Calculated properties

When monoclinic ordered GeS₀.₅Te₀.₅ (P2₁/m) is calculated with r2SCAN, the volume of the unit cell (8 atoms) is 201.3 Å³.

When cubic ScHfIrCu (F4̄3m) is calculated with PBEsol, the cell volume V (16 atoms) is 264.9 Å³.